Calculated properties

[r²SCAN+rVV10] Zn5Te4Se [I-4]: unit-cell volume (20 atoms) = 537.8 Å³, volume per atom = 26.89 Å³
[SevenNet-l3i5 (machine-learned potential)] HfSn3Se8 [Pmmm] (remark: doubtful: it relaxed to a cell whose proportions differ from the given one's by over 8%): unit cell volume = 322.8 Å³, number of formula units Z = 1
[LDA] Ti3ZrO [Pm-3m]: unit cell volume = 71.57 Å³, number of formula units Z = 1, volume per atom = 14.31 Å³
[PET-OMAD-S (machine-learned potential)] AlB4P4Sb [I-4]: cell volume V (Z = 2) = 283.7 Å³
[WC] Hg2MgZnSe4 [I-4]: unit cell volume (16 atoms) = 429.6 Å³, volume per atom = 26.85 Å³
[LDA] Y4NO3 [Pm-3m]: unit-cell volume (8 atoms) = 106.5 Å³
[r²SCAN+rVV10] Tl2GeTe5 [P4/mbm]: unit cell volume (32 atoms) = 1034 Å³
[PBEsol] CrTi4NbN6 [P-3m1]: unit-cell volume = 112.4 Å³, number of atoms in the cell = 12
[PBEsol] PbSiGe2 [P-4m2]: unit cell volume (Z = 1) = 103.4 Å³, volume per atom = 25.85 Å³
[r2SCAN] Rb3Co2H9 [R3m]: unit cell volume (hexagonal axes, Z = 3) = 604.4 Å³, volume per atom = 14.39 Å³
[r²SCAN+rVV10] TiPt2SSe5 [P3m1]: volume of the unit cell = 193.5 Å³, number of atoms in the cell = 9
[PBEsol] ScCo6In4Ga2 [P6/mmm]: unit cell volume = 189.4 Å³, number of atoms in the cell = 13
[r²SCAN+U] FeAlO3 [R3c]: unit-cell volume (hexagonal axes, 30 atoms) = 278.4 Å³, volume per atom = 9.280 Å³
[vdW-DF-cx] KLiS [P4/nmm]: unit-cell volume = 129.6 Å³, number of atoms in the cell = 6
[PBE] PrFe4Sb2 [P42/mnm]: conventional cell volume = 254.2 Å³, number of atoms in the cell = 14
[PET-OMAD-S (machine-learned potential)] BeCdSn2As4 [I-4]: unit-cell volume = 396.3 Å³, number of formula units Z = 2, volume per atom = 24.77 Å³
[MACE-MPA-0 (machine-learned potential)] Pd5AuIn4 [Immm]: volume of the unit cell (20 atoms) = 394.3 Å³
[r2SCAN] Na3Cd2PdO6 [C2/m]: unit cell volume = 292.3 Å³, number of formula units Z = 2
[MACE-MPA-0 (machine-learned potential)] IrAl2 [Fm-3m]: unit-cell volume = 204.2 Å³, number of atoms in the cell = 12
[HSE06] Ti4GaSn [P-6m2]: unit-cell volume = 102.0 Å³, number of atoms in the cell = 6
[r²SCAN+D4] Sb4TeS2 [R-3m]: volume of the conventional unit cell (hexagonal axes) = 593.5 Å³, number of atoms in the cell = 21
[SevenNet-l3i5 (machine-learned potential)] Cu2GaInO4 [P-3m1]: volume of the conventional unit cell (8 atoms) = 101.9 Å³
[r2SCAN] Rh2O3(III)-type In2O3: volume of the unit cell (Z = 8) = 501.2 Å³
[r2SCAN] NbWHf2O8 [Pm]: unit cell volume = 145.1 Å³, number of atoms in the cell = 12, volume per atom = 12.09 Å³